First-principles data

When a (100) slab of Cu2Ti4O9 in C2/m (on: cation) is calculated with r2SCAN+U, the adsorption energy of CO on a metal or metalloid ion is -1.46 eV, the adsorption energy of H2O on a metal or metalloid ion is -0.83 eV and the adsorption energy of CO on a metal or metalloid ion less that of H2O is -0.63 eV.